Simulation summary

ZnRh2O4 [Fd-3m], interstitial Zn | r2SCAN with HSE06 band edges | transition level above valence band (-1/-2): 2.85 eV
amorphous Ga2O3, electrons trapped by the film itself, mean over sites | hybrid DFT (HSE06) (remark: this method failed its lab check; a learned potential made the glass; often metastable) | transition level above valence band (0/-2): 4.27 eV | transition level below conduction band (0/-2): -0.53 eV
rutile SnO2 [P4_2/mnm, no. 136], S at the O position (SO) | hybrid DFT (HSE06) | transition level above valence band (+1/0): 0.93 eV | transition level below conduction band (+1/0): 1.91 eV
InGaZnO4 [P2/m, no. 10], complex of Sn at the In position and an In vacancy (SnIn–VIn), ordered alloy phase | hybrid DFT (HSE06) (remark: the host may rearrange around Sn_In–v_In(+1)) | transition level above valence band (+1/-1): 1.00 eV | transition level below conduction band (+1/-1): 1.98 eV
ordered Mg0.25Cd0.75Te [P-43m, no. 215], Li at the Cd position (LiCd) | hybrid DFT (HSE06) (remark: further charges may be stable) | transition level above valence band (+1/0): 0.06 eV | transition level below conduction band (+1/0): 1.94 eV | transition level above valence band (0/-1): 0.11 eV | transition level below conduction band (0/-1): 1.89 eV
Cu2SiSe3 [Cc, no. 9], Cu vacancy (VCu), 4a site at (0, 0.09, 0) | r2SCAN with HSE06 band edges | transition level above valence band (0/-1): 0.05 eV | transition level below conduction band (0/-1): 1.35 eV
a-La0.2Al0.2O0.6, W at the Al position (WAl), averaged over sites | DFT (r2SCAN) (remark: the same calculation in HSE06 failed its lab check; a learned potential made the glass) | transition level above valence band (+3/+2): 1.87 eV | transition level above valence band (+2/+1): 2.47 eV | transition level above valence band (+1/0): 2.76 eV | transition level above valence band (0/-1): 3.38 eV | transition level above valence band (+2/0): 2.61 eV
Zn4(P2S6)3 [C2/m], As on S's site, site 4i at 0.4 0 0.12 | r2SCAN+rVV10 with HSE06 band edges | transition level above valence band (+1/0): 0.49 eV | transition level below conduction band (+1/0): 2.27 eV | transition level above valence band (0/-1): 1.80 eV | transition level below conduction band (0/-1): 0.97 eV
Na8GeAs4 [Fd-3m], Sb on Ge's site | DD-RSH-CAM (remark: further charges may be stable) | transition level above valence band (+1/0): 1.02 eV | transition level below conduction band (+1/0): 0.02 eV
a-Sr0.2Ti0.2O0.6, Ga at the Ti position (GaTi), averaged over sites | DFT (r2SCAN) (remark: the same calculation in HSE06 failed its lab check; a learned potential made the glass) | transition level above valence band (0/-1): 0.54 eV | transition level above valence band (-1/-2): 3.57 eV | transition level above valence band (-2/-3): 3.81 eV
Sr6TiO8 [Fm-3m, no. 225], La at the Sr position (LaSr) | r2SCAN with HSE06 band edges (remark: further charges may be stable; Its formation energy is below zero at every Fermi level, so either the crystal takes up this defect in bulk, or a competing phase that would limit it isn't listed) | transition level above valence band (+1/0): 3.63 eV | transition level below conduction band (+1/0): 1.12 eV
α-SnO [P4/nmm], interstitial H | r2SCAN+rVV10 with HSE06 band edges | transition level above valence band (+1/0): 0.26 eV | transition level below conduction band (+1/0): 0.01 eV
BeCN2 [I-42d, no. 122], Si at the N position (SiN) | hybrid DFT (HSE06) | transition level above valence band (+3/+2): 2.24 eV | transition level below conduction band (+3/+2): 3.56 eV | transition level above valence band (0/-1): 3.69 eV | transition level below conduction band (0/-1): 2.11 eV
Cd2B2O5 [P-1, no. 2], B vacancy (VB), Wyckoff 2i, at 0.32 0.87 0.18 in direct coordinates | hybrid DFT (HSE06) (remark: further charges may be stable) | transition level above valence band (-1/-3): 3.44 eV | transition level below conduction band (-1/-3): 0.91 eV
zinc-blende InP [F-43m], O on P's site next to a vacancy of In | hybrid DFT (HSE06) (remark: O_P–v_In(+4) can rearrange into a lower defect; the host may rearrange around O_P–v_In(+4); O_P–v_In(+2) can rearrange into a lower defect; O_P–v_In can rearrange into a lower defect; the host may rearrange around O_P–v_In(+2); at or just beyond a band edge in HSE06) | transition level above valence band (+4/+2): 0.00 eV | transition level below conduction band (+4/+2): 1.35 eV
K3VO3S [P2_1/m, no. 11], Mn at the vanadium position (Mn_V) | r2SCAN with HSE06 band edges (remark: further charges may be stable) | transition level above valence band (+1/0): 0.66 eV | transition level below conduction band (+1/0): 3.68 eV | transition level above valence band (0/-1): 3.21 eV | transition level below conduction band (0/-1): 1.13 eV